First-principles data

At the r²SCAN level, Rh5 Ta1 Zn4 [P4/mmm, #123] (remark: metallic, and in good metals electrons carry most of the heat) shows a B/G of 2.66, a longitudinal sound velocity vL of 5.06 km/s, a shear wave velocity of 2.53 km/s, an average speed of sound of 2.84 km/s, a ΘD of 352 K and a lower limit of lattice thermal conductivity of 0.97 W/m·K.
According to r²SCAN, Au3Al [Immm] (remark: metallic, and in good metals electrons carry most of the heat) has a B/G of 4.84, a longitudinal sound velocity vL of 3.36 km/s, a shear wave velocity of 1.35 km/s, an average speed of sound of 1.53 km/s, a ΘD of 178 K and a lower limit of lattice thermal conductivity of 0.51 W/m·K.
According to r²SCAN, Co2 N1 Sb1 Sr1 [Cmcm, #63] (remark: metallic, and in good metals electrons carry most of the heat) has a B/G of 1.34, a longitudinal sound velocity vL of 4.38 km/s, a shear wave velocity of 2.68 km/s, an average speed of sound of 2.96 km/s, a ΘD of 344 K and a lower limit of lattice thermal conductivity of 0.82 W/m·K.
At the r²SCAN level, SnB4S7 [Pmn21] shows a B/G of 1.11, a longitudinal sound velocity vL of 6.30 km/s, a shear wave velocity of 4.03 km/s, an average speed of sound of 4.43 km/s, a ΘD of 520 K and a lower limit of lattice thermal conductivity of 1.2 W/m·K.
At the r²SCAN level, Ga1 La4 Mg1 [Pm, #6] (remark: metallic, and in good metals electrons carry most of the heat) shows a B/G of 2.12, a longitudinal sound velocity vL of 3.11 km/s, a shear wave velocity of 1.67 km/s, an average speed of sound of 1.86 km/s, a ΘD of 178 K and a lower limit of lattice thermal conductivity of 0.37 W/m·K.
According to r2SCAN+rVV10, Bi1 P1 Sr3 [Pm-3m, #221] has a B/G of 1.37, a longitudinal sound velocity vL of 3.89 km/s, a shear wave velocity of 2.37 km/s, an average speed of sound of 2.61 km/s, a ΘD of 232 K and a lower limit of lattice thermal conductivity of 0.43 W/m·K.
At the r²SCAN level, Al2 Ga1 N3 [Cm, #8] shows a B/G of 1.64, a longitudinal sound velocity vL of 9.36 km/s, a shear wave velocity of 5.42 km/s, an average speed of sound of 6.02 km/s, a ΘD of 812 K and a lower limit of lattice thermal conductivity of 2.3 W/m·K.
At the r²SCAN level, RhNbO4 [I41md] shows a B/G of 2.70, a longitudinal sound velocity vL of 7.48 km/s, a shear wave velocity of 3.72 km/s, an average speed of sound of 4.18 km/s, a ΘD of 556 K and a lower limit of lattice thermal conductivity of 1.7 W/m·K.
According to r²SCAN, Ba1 Ge1 O4 Zn1 [P63, #173] has a B/G of 2.60, a longitudinal sound velocity vL of 4.80 km/s, a shear wave velocity of 2.42 km/s, an average speed of sound of 2.71 km/s, a ΘD of 321 K and a lower limit of lattice thermal conductivity of 0.85 W/m·K.
According to r²SCAN, O3 Sc1 Y1 [P63/mmc, #194] has a B/G of 2.18, a longitudinal sound velocity vL of 7.70 km/s, a shear wave velocity of 4.11 km/s, an average speed of sound of 4.59 km/s, a ΘD of 573 K and a lower limit of lattice thermal conductivity of 1.6 W/m·K.
At the r²SCAN level, Ag3 P11 [Cm, #8] shows a B/G of 1.63, a longitudinal sound velocity vL of 5.29 km/s, a shear wave velocity of 3.08 km/s, an average speed of sound of 3.41 km/s, a ΘD of 371 K and a lower limit of lattice thermal conductivity of 0.85 W/m·K.
At the r²SCAN level, Mg1 Rh1 Sm4 [F-43m, #216] (remark: metallic, and in good metals electrons carry most of the heat) shows a B/G of 2.16, a longitudinal sound velocity vL of 3.45 km/s, a shear wave velocity of 1.84 km/s, an average speed of sound of 2.06 km/s, a ΘD of 201 K and a lower limit of lattice thermal conductivity of 0.43 W/m·K.